Crystal & Symmetry & Theory & Remark & Result \\
\hline
LuCo9Si4 & I4/mcm & DFT (PBE) & - & unit cell volume 670.9 Å³; number of atoms in the cell 56 \\
Ni$_2$Rb$_3$KO$_4$ & Amm2 & DFT (PBE) & - & volume of the unit cell 460.8 Å³; number of formula units Z 2; volume per atom 23.04 Å³ \\
Sn$_3$ZrTe$_8$ & R$\bar{3}$m & PET-OMAD-S (machine-learned potential) & - & volume of the conventional unit cell (hexagonal axes, Z = 3) 1106 Å³ \\
FrPbF3 & Pm-3m & DFT (PBEsol) & - & volume of the unit cell 112.8 Å³; number of atoms in the cell 5 \\
SnCdO$_3$ & R32 & MACE-MPA-0 (machine-learned potential) & - & volume of the unit cell (hexagonal axes, 30 atoms) 401.1 Å³; volume per atom 13.37 Å³ \\
hexagonal AlGaIn₂Se₆ & P6̄m2, hexagonal & MACE-MPA-0 (machine-learned potential) & - & volume of the conventional unit cell 252.5 Å³; number of formula units Z 1; volume per atom 25.25 Å³ \\
Hg$_3$CdMg$_2$O$_6$ & C2/m & DFT (r2SCAN) & - & cell volume V (24 atoms) 343.3 Å³; volume per atom 14.31 Å³ \\
CuNi$_4$Mn & P2$_1$/m & DFT (r2SCAN) & - & conventional cell volume 133.7 Å³; number of atoms in the cell 12; volume per atom 11.14 Å³ \\
LaB$_2$C$_2$ & P4/mbm & PET-OMAD-S (machine-learned potential) & - & unit cell volume 114.5 Å³; number of atoms in the cell 10 \\
Ni$_3$Pt$_3$RuMn & P4mm & SevenNet-0 (machine-learned potential) & doubtful: it relaxed to a cell whose proportions differ from the given one's by over 8% & unit cell volume 105.0 Å³; number of atoms in the cell 8 \\
YCo2Al10 & Cmcm & DFT (r2SCAN) & - & volume of the conventional unit cell (52 atoms) 791.4 Å³ \\
Ga$_2$Ca & P6$_3$/mmc & DFT (PBEsol) & - & conventional cell volume 122.5 Å³; number of formula units Z 2 \\
Cu$_2$AuHg$_5$ & I4/mmm & DFT (r2SCAN) & - & volume of the unit cell 302.7 Å³; number of formula units Z 2; volume per atom 18.92 Å³ \\
Al$_2$GaScN$_4$ & R3m & SOGGA & - & conventional cell volume (hexagonal axes) 277.4 Å³; number of formula units Z 3 \\
Al$_6$CuBa & P4/mmm & SOGGA & - & unit cell volume (8 atoms) 158.1 Å³; volume per atom 19.77 Å³ \\
CdZn4SSe4 & Imm2 & DFT (PBE) & - & unit-cell volume 480.6 Å³; number of atoms in the cell 20 \\
RbCsBr$_2$F$_2$ & I4mm & SevenNet-l3i5+D3(BJ) (machine-learned potential) & - & conventional cell volume (12 atoms) 351.7 Å³ \\
GaAl2Te3 & C2/m & rVV10 & - & volume of the unit cell (24 atoms) 765.7 Å³ \\
gamma-TeO$_2$ & P2$_1$2$_1$2$_1$ & DFT (PBEsol) & - & unit cell volume 181.7 Å³; number of formula units Z 4; volume per atom 15.14 Å³ \\
In$_2$W$_2$BC & Amm2 & PET-MAD-S 1.6 (machine-learned potential) & - & cell volume V 175.2 Å³; number of formula units Z 2; volume per atom 14.60 Å³ \\
Mg2SSe & R3m & PET-OMat-S (machine-learned potential) & - & unit cell volume (hexagonal axes) 299.8 Å³; number of atoms in the cell 12 \\
Cd$_2$SSe & P3m1 & DFT (r2SCAN) & - & volume of the conventional unit cell 108.6 Å³; number of atoms in the cell 4 \\
CdCu$_2$SiO$_4$ & Pmn2$_1$ & DFT (r2SCAN) & - & volume of the unit cell (16 atoms) 190.2 Å³; volume per atom 11.89 Å³ \\
InSr$_2$BaO & P4/mmm & DFT (r2SCAN) & - & unit cell volume (5 atoms) 149.5 Å³; volume per atom 29.89 Å³ \\